{"compound": "Cu2Ni5V", "space_group": "I4/mmm", "method": "LDA", "electronic density of states near the Fermi level (within about 0.2 eV) [states/eV per atom]": 0.717}
{"compound": "MgRhSi2", "space_group": "Cmcm", "system": "(010) surface, 4.5 Å film", "method": "v2-sregTM", "electronic density of states near the Fermi level (within about 0.2 eV) [states/eV per atom]": 0.778}
{"compound": "Cu3AgRh2", "space_group": "P4/mmm", "method": "r2SCAN+SOC", "electronic density of states near the Fermi level (within about 0.2 eV) [states/eV per atom]": 0.820, "largest local magnetic moment (spin contribution) [μB]": 0.690, "magnitude of the largest atomic orbital magnetic moment [μB]": 0.059}
{"compound": "GaZn2AlSr", "space_group": "Imm2", "method": "HISS", "electronic density of states near the Fermi level (within about 0.2 eV) [states/eV per atom]": 0.288}
{"compound": "SnCuDy", "space_group": "P63mc", "method": "PBEsol+U", "electronic density of states near the Fermi level (within about 0.2 eV) [states/eV per atom]": 1.805, "near-EF spin polarization [%]": -82.83, "largest local magnetic moment (spin contribution) [μB]": 4.528}
{"compound": "In2IrBa", "space_group": "Cmcm", "method": "MS-B86bl", "electronic density of states near the Fermi level (within about 0.2 eV) [states/eV per atom]": 0.509}
{"compound": "InBP2", "space_group": "R3m", "method": "LDA", "electronic density of states near the Fermi level (within about 0.2 eV) [states/eV per atom]": 0.063}
{"compound": "GaTi2N", "space_group": "R-3m", "system": "+0.75% shear deformation between [1-100] and [0001]", "method": "PBEsol", "electronic density of states near the Fermi level (within about 0.2 eV) [states/eV per atom]": 0.420, "average Fermi velocity [10⁵ m/s]": 3.347, "strain energy [meV atom⁻¹]": 0.227, "shear component of the stress tensor [GPa]": 0.769}
{"compound": "Ca3Li4In2", "space_group": "C2/m", "method": "vdW-DF", "electronic density of states near the Fermi level (within about 0.2 eV) [states/eV per atom]": 0.516}
{"compound": "AlIn2As3", "space_group": "Cm", "method": "rev-vdW-DF2", "electronic density of states near the Fermi level (within about 0.2 eV) [states/eV per atom]": 0.402}
{"compound": "Ru3Mo2W", "space_group": "P-6m2", "system": "(11-20)-oriented surface, 8.2 Å thick layer", "method": "r2SCAN+SOC", "electronic density of states near the Fermi level (within about 0.2 eV) [states/eV per atom]": 0.871}
{"compound": "Nb2SSi", "space_group": "P63/mmc", "method": "PBEsol", "electronic density of states near the Fermi level (within about 0.2 eV) [states/eV per atom]": 0.450, "GH [GPa]": 71.45, "VRH Young's modulus [GPa]": 188.9, "elastic modulus C11 [GPa]": 222.3, "elastic modulus C12 [GPa]": 124.0, "elastic modulus C13 [GPa]": 168.9}
{"compound": "Sb4AlNAs4", "space_group": "I-4", "system": "-0.5% uniaxial strain parallel to [110]", "method": "PBEsol", "electronic density of states near the Fermi level (within about 0.2 eV) [states/eV per atom]": 0.203, "strain energy [meV atom⁻¹]": 0.068, "axial stress under uniaxial loading (tensile positive) [GPa]": -0.164}
{"compound": "Al2Ti5", "space_group": "C2/m", "system": "at 6 gigapascals", "method": "LDA", "electronic density of states near the Fermi level (within about 0.2 eV) [states/eV per atom]": 1.045}
{"compound": "Ti2Ru2CN", "space_group": "Pm", "method": "PBEsol", "remark": "doubtful: it relaxed to a cell whose proportions differ from the given one's by over 8%", "electronic density of states near the Fermi level (within about 0.2 eV) [states/eV per atom]": 0.708, "GH [GPa]": 105.9, "VRH Young's modulus [GPa]": 279.5, "Drude ħω_p (rms average over x, y and z) [eV]": 2.629, "direction-averaged ρλ [10⁻¹⁶ Ω m²]": 16.20, "VRH Poisson's ratio": 0.320}
{"compound": "NiV3Ti2", "space_group": "R-3m", "method": "r2SCAN+rVV10", "electronic density of states near the Fermi level (within about 0.2 eV) [states/eV per atom]": 0.874}
{"compound": "In2Rh4NbTa3", "space_group": "Amm2", "system": "biaxially strained by -0.8% in the (010) plane", "method": "WC", "electronic density of states near the Fermi level (within about 0.2 eV) [states/eV per atom]": 0.778}
{"compound": "Ir3Nb", "space_group": "P63/mmc", "method": "rSCAN", "electronic density of states near the Fermi level (within about 0.2 eV) [states/eV per atom]": 0.362}
{"compound": "CrLa2MgO6", "space_group": "R-3", "method": "SCAN", "electronic density of states near the Fermi level (within about 0.2 eV) [states/eV per atom]": 0.492, "near-EF spin polarization [%]": 100, "largest local magnetic moment (spin contribution) [μB]": 2.018}
{"compound": "Mn2Pt3Co4", "space_group": "C2/m", "system": "biaxially strained by -3.6% in the (001) plane", "method": "r2SCAN", "electronic density of states near the Fermi level (within about 0.2 eV) [states/eV per atom]": 0.598, "near-EF spin polarization [%]": -48.31, "largest local magnetic moment (spin contribution) [μB]": 3.800}
{"compound": "YGe3", "space_group": "Cmcm", "system": "at 2 gigapascals", "method": "optB88-vdW", "electronic density of states near the Fermi level (within about 0.2 eV) [states/eV per atom]": 0.313}
{"compound": "IrNb8", "space_group": "I4/mmm", "method": "HSE06", "electronic density of states near the Fermi level (within about 0.2 eV) [states/eV per atom]": 0.703}
{"compound": "CoNiZrHf", "space_group": "F-43m", "system": "at the lattice parameters of HfZrRuCo", "method": "PBEsol", "electronic density of states near the Fermi level (within about 0.2 eV) [states/eV per atom]": 1.014, "average Fermi velocity [10⁵ m/s]": 3.503, "near-EF spin polarization [%]": 1.82, "GH [GPa]": 38.10, "VRH Young's modulus [GPa]": 103.9, "elastic modulus C11 [GPa]": 176.7}
{"compound": "CoZnTi4N2", "space_group": "Amm2", "system": "biaxially strained by +1.2% in the (010) plane", "method": "HISS", "electronic density of states near the Fermi level (within about 0.2 eV) [states/eV per atom]": 0.361, "strain energy [meV atom⁻¹]": 4.525, "direction-averaged in-plane stress σip (positive for tension) [GPa]": 5.298}